crystal  symmetry  theory  volume of the conventional unit cell [Å³]  number of atoms in the cell
Sc3BC3  P4/mmm  PET-OMat-S (machine-learned potential)  86.32  7